{"formula": "AlB2-type scandium diboride", "sg": "P6/mmm", "xc": "LAK", "cell volume V (3 atoms) [Å³]": 30.60}
{"formula": "KAsGeO", "sg": "R3m", "xc": "PBEsol", "cell volume V (hexagonal axes, 12 atoms) [Å³]": 385.9}